formula & space group & functional & γ [mJ/(mol K²)] \\
\hline
niobium cobalt silicide Nb$_2$CoSi$_2$ & #12 & PBEsol+DMFT & 6.300 \\